[r2SCAN+U] BaCr(BO3)2 (P-1) (remark: has imaginary modes; without LO-TO splitting): highest zone-center phonon = 1245 cm⁻¹
[DFT-r2SCAN] CoRhTe6 (R-3): interband ε2 (0.5 eV) = 68, interband ε2 (0.75 eV) = 42, interband ε2 (1 eV) = 41, interband ε2 (1.25 eV) = 38, interband ε2 (1.5 eV) = 32, interband ε2 (2 eV) = 29
[DFT-HSE06] Mo5RuRhAl (Pmm2): volume = 14.7 Å³ per atom
[DFT-r2SCAN] SrPdCuAs2 (P4/nmm): reflectance (450 nm) = 27 %, reflectance (550 nm) = 25 %, reflectance (633 nm) = 49 %, reflectance (650 nm) = 53 %
[PET-OMAD-S (machine-learned potential)] Hf2SnSb3 (P-4m2), +1.5% biaxial strain in the (100) plane: lowest optical phonon at the zone centre (negative if imaginary) = 63.40 cm⁻¹
[r2SCAN+rVV10, from the elastic constants] Ga2BiSb (I-42d): longitudinal sound speed of a polycrystal = 3.71 km/s, shear sound speed of a polycrystal = 2.14 km/s, Debye temperature from the elastic constants = 226 K
[DFT-PBEsol] Zr2PdP3 (P-4m2) (remark: without LO-TO splitting): highest zone-center phonon = 330 cm⁻¹
[r2SCAN+rVV10] MgO (Fm-3m): formation energy = -3.05 eV per atom; vs lab value: formation enthalpy = -601.7 kJ/mol (NaCl type, 298 K)
[DFT-r2SCAN] Mn5Ru (Cmmm): resistivity times mean free path along worst axis = 36.2 ×10⁻¹⁶ Ω m²
[DFT-r2SCAN] Pd4Pt2Au3 (C2/m): unscreened plasma energy of free electrons = 4.78 eV, least unscreened plasma energy over polarisations = 4.04 eV, plasmonic quality −ε1/ε2 at 633 nm = 0.72, sunlight absorbed by an opaque piece = 28 %, daylight through a 10 nm film = 24 %, width of hyperbolic range = 0.00 eV
[r2SCAN's bands with HSE06's correction to the gap (with spin-orbit coupling)] In2Al2GeTe4 (C2), temperature: 600, carriers: electrons, doping: 19: calculated band gap with spin-orbit coupling = 1.77 eV
[DFT-r2SCAN] HfZrSb (I4/mmm), 121Sb Mössbauer spectrum: isomer shift against InSb (Sb) = 2.64 mm/s, quadrupole coupling (Sb) = 1.30 mm/s, field gradient Vzz (Sb) = -2.97 ×10²¹ V/m², field gradient's asymmetry (Sb) = 0.00